First-principles data

cubic Laves phase YIr2 by r²SCAN -> ΔE_rxn for Y(s) release 2.62 eV per Y atom